Simulation summary

- Sn$_4$Fe$_6$YGe$_2$ in P6/mmm: r²SCAN volume of the unit cell 214.2 Å³, number of formula units Z 1
- Zr$_2$ZnBaN$_4$ in Cmcm: r²SCAN cell volume (Z = 4) 445.1 Å³